DFT results

With r²SCAN, we obtain for Rh1 Ru1 S4 (#14) a ρλ figure of merit along the worst transport axis of 103 ×10⁻¹⁶ Ω m².

Calculations on ScPdGa (P63/mmc) with r²SCAN yield a formation energy per atom of -0.91 eV per atom.

Calculations on HgCdPCl2 (C2/m) with r2SCAN+rVV10 yield an energy above the ground-state hull of 19 meV/atom, a cohesive energy of 2.49 eV per atom, a D_calc of 5.87 g/cc and a formation energy with SOC of -0.844 eV per atom.

Calculations on ZnAlCrO4 (Imma) (at 300 K) with r2SCAN+U yield a phonon thermal conductivity of 34 W/mK, an isotopically pure lattice thermal conductivity of 35 W/mK, a lattice thermal conductivity κL for 100 nm grains of 15 W/mK, a thermal diffusivity of the lattice of 11 mm²/s, a constant-volume heat capacity of 2.94 MJ/(m³ K) and a heat-capacity-weighted phonon–phonon linewidth in per cent of frequency of 0.71.

Calculations on a neutral Y vacancy in BaYMn2O5 (P4/mmm) (Y-rich) with r2SCAN+U yield a formation energy of 8.32 eV.

Calculations on Cu4 Ge1 S3 Se3 Ti1 (#8) (m/n superlattice, m = 1, n = 1) with r²SCAN (remark: doubtful: the gap is so narrow that the bands may be inverted) yield an orientationally averaged effective hole mass (harmonic average) of 1.396 mₑ.

Calculations on YGa12 (Fm-3m) with PET-MAD-S 1.6 (machine-learned potential) yield a formation energy per atom of 0.00 eV per atom.

With r2SCAN+rVV10, we obtain for Al1 In1 P2 (#8) a volume per atom of 22.8 A^3/atom.